Calculated properties

- FeF₄ (iron tetrafluoride) (P2₁2₁2₁, #19): r2SCAN+U effective electron mass in the c direction 5.1 m₀, effective electron mass in the a direction 16 m₀, m_e*[010] 30 m₀
- C12H10Li2O6 (C2/c): r2SCAN+rVV10 effective electron mass at 20° to the c direction 2.0 m₀, electron effective mass m_e* at 4° to [101] 2.8 m₀, m_e*[010] 5.0 m₀
- RbAg₂BrCl₂ (P2₁/m, #11): r2SCAN+rVV10 electron effective mass m_e* at 12° to [101̄] 0.46 m₀, conduction-band effective mass normal to that direction 0.53 m₀
- Cs₃SrCd₂Cl₉ (P3̄m1, #164): r2SCAN+rVV10 ab-plane effective electron mass 0.35 m₀, effective electron mass in the c direction 0.54 m₀
- CsTlV₂Br₈ (R3̄, #148): r2SCAN+U+rVV10 ab-plane effective electron mass 11 m₀, effective electron mass in the c direction 11 m₀
- AgIn₅Se₄S₄ (P4̄2m, #111): r2SCAN+rVV10 ab-plane effective electron mass 0.17 m₀, effective electron mass in the c direction 0.18 m₀
- C₁₂H₁₄N₄ (P1̄, #2): r2SCAN+rVV10 electron effective mass m_e* at 29° to [111] 0.98 m₀, electron effective mass m_e* at 24° to [11̄0] 2.7 m₀, electron effective mass m_e* at 16° to [101̄] 4.9 m₀
- PbMn2SnO6 (R3): r2SCAN+U ab-plane effective electron mass 1.2 m₀, effective electron mass in the c direction 1.4 m₀
- NaC₄N₃ (sodium tricyanomethanide) (P1̄, #2): DFT-r2SCAN electron effective mass m_e* at 27° to [111̄] 3.3 m₀, effective electron mass at 19° to the c direction 7.2 m₀, m_n* at 20° to the bc-plane normal 17 m₀
- KLiPtBr₆ (P312, #149): r2SCAN+rVV10 ab-plane effective electron mass 5.3 m₀, effective electron mass in the c direction 2.9 m₀
- Ba2CaAg2S4 (C2/m): r2SCAN+rVV10 effective electron mass at 21° to the c direction 0.28 m₀, m_e*[010] 0.34 m₀, electron effective mass m_e* at 13° to [101] 0.69 m₀
- Ba₃AsN (C2/m, #12): r2SCAN+rVV10 m_e*[010] 0.24 m₀, m_n* at 3° to the bc-plane normal 0.69 m₀, effective electron mass at 3° to the c direction 1.2 m₀
- Cu₂HfTeSeS (C2/m, #12): DFT-r2SCAN m_e*[010] 0.27 m₀, electron effective mass m_e* at 28° to [101] 1.2 m₀, electron effective mass m_e* at 23° to [101̄] 1.9 m₀
- SrNbF7 (P21/m): DFT-r2SCAN electron effective mass at 2° from c* 10 m₀, m_e*[010] 22 m₀
- ordered Hf₀.₈₇₅Zr₀.₁₂₅O₂ (P1̄, #2): DFT-r2SCAN electron effective mass at 42° from the normal to the ac plane 1.1 m₀, m_n* at 38° to the bc-plane normal 1.5 m₀, electron effective mass at 30° from c* 6.2 m₀
- C₁₀H₁₇NO₃S (P1̄, #2): r2SCAN+rVV10 m_n* at 4° to the bc-plane normal 1.5 m₀, electron effective mass at 26° from the normal to the ac plane 12 m₀, electron effective mass m_e* at 4° to [011̄] 14 m₀